First-principles data

We ran DFT-r2SCAN on GaMg₆Ge₂ (011) in Immm (terminated by Mg over Ge, Mg, Mg and Ga) and found that its isotropic surface stress f (tensile positive) is -0.3 N/m.
We ran DFT-r2SCAN on Sn₂Zn₃Ru₂ (100) in Pnma (terminated by ZnSn (out of RuZnSn₂) over RuSn (out of RuZnSn₂), Zn, RuZn, RuZn, Zn, RuZnSn₂, RuZnSn₂ and Zn) and found that its isotropic surface stress f (tensile positive) is 1.9 N/m.
When Zn₃Pt₄Mn (101) in I4/mmm (terminated by half a layer of Zn over Pt, Zn, Pt and Mn) is calculated with DFT-r2SCAN, the isotropic surface stress f (tensile positive) is 1.8 N/m.
When CrO₂F₂ (100) in P2₁/c (terminated by F over F and Cr) is calculated with r2SCAN+rVV10, the isotropic surface stress f (tensile positive) is 0.3 N/m.
When Co₂ErSi₂ (001) in I4/mmm (terminated by half a layer of Er over Si) is calculated with DFT-r2SCAN, the isotropic surface stress f (tensile positive) is 0.9 N/m.
When In₂Ca₃P₄ (100) in Pnnm (terminated by half a layer of Ca over In) is calculated with DFT-r2SCAN, the isotropic surface stress f (tensile positive) is 0.4 N/m.
When Cs₂B₁₂H₁₂ (111) in Fm3̄ (terminated by 3 H over Cs) is calculated with DFT-r2SCAN, the isotropic surface stress f (tensile positive) is 0.1 N/m.
When Co₃ScC (111) in Pm3̄m (terminated by half a layer of C over ScCo₃) is calculated with DFT-r2SCAN, the isotropic surface stress f (tensile positive) is 1.6 N/m.